With r2SCAN+rVV10 with HSE06 band edges, we obtain for interstitial H in 2H-WS2 [P63/mmc] a (+/0) level relative to the valence band maximum of 1.01 eV and a (+/0) level's depth below the conduction band minimum of 0.65 eV. Calculations on a substitutional F impurity at the S site in CuBSeS [Cc] with HSE yield a (+/−) level relative to the valence band maximum of 1.44 eV and a (+/−) level's depth below the conduction band minimum of 0.94 eV.